Crystal & Symmetry & Method & Result \\
\hline
V$_4$Mo$_3$Fe & P4/mmm & SevenNet-0 (machine-learned potential) & unit cell volume 111.2 Å³; number of formula units Z 1 \\
CaF$_2$ (calcium difluoride) & P4/mmm & DFT (PBE) & unit cell volume 42.45 Å³; number of atoms in the cell 3; volume per atom 14.15 Å³ \\
HgGa$_4$As$_4$S & R3m & r2SCAN meta-GGA & unit cell volume (hexagonal axes) 698.7 Å³; number of formula units Z 3 \\
Y$_5$Zr$_3$Ni$_{16}$As$_{12}$ & P$\bar{6}$2m & r2SCAN meta-GGA & unit cell volume 545.0 Å³; number of formula units Z 1; volume per atom 15.14 Å³ \\
NaLiZnO$_2$ & P3m1 & MACE-MPA-0 (machine-learned potential) & cell volume V (5 atoms) 56.29 Å³ \\
ScMg$_{14}$In & P4/mmm & r2SCAN meta-GGA & unit-cell volume (16 atoms) 366.2 Å³ \\
Na$_4$Cr$_4$PAs$_3$ & Pmm2 & DFT (PBEsol) & cell volume 221.1 Å³; number of formula units Z 1 \\
cubic antiperovskite La$_3$AlN & - & r2SCAN meta-GGA & unit cell volume 132.7 Å³; number of atoms in the cell 5; volume per atom 26.54 Å³ \\
Co$_2$MnO$_6$ & P$\bar{1}$ & r2SCAN+U+rVV10 & volume of the conventional unit cell (Z = 1) 90.81 Å³ \\
La$_2$Ir$_3$NiP$_4$ & P$\bar{4}$m2 & r2SCAN meta-GGA & volume of the unit cell 168.5 Å³; number of atoms in the cell 10; volume per atom 16.85 Å³ \\
Zn$_6$Se$_4$TeS & C222 & r2SCAN meta-GGA & volume of the conventional unit cell (24 atoms) 549.0 Å³; volume per atom 22.88 Å³ \\
V$_7$Ru & I4/mmm & r2SCAN+rVV10 & unit cell volume 209.0 Å³; number of atoms in the cell 16 \\